First-principles data

[r2SCAN] ZnGaAlS4 (space group I-4): ordinary index of refraction no (E ⊥ c) = 2.249, refractive index for light polarized along the c axis = 2.273
[r2SCAN] Ag₂BeGeO₄ (space group I-4, No. 82): ordinary index of refraction no (E ⊥ c) = 2.094, refractive index for light polarized along the c axis = 2.058
[r2SCAN] InScTe₃ (space group Cmc2₁, No. 36): na = 3.184, index of refraction for b-polarized light = 2.746, refractive index for light polarized along the c axis = 3.364
[r2SCAN] AlInTe₃ (space group Cc, No. 9): refractive index for light polarized at θ = 71° from z and φ = 0° from x = 2.807, index of refraction for b-polarized light = 2.850, refractive index for light polarized at θ = 19° from z and φ = 180° from x = 2.951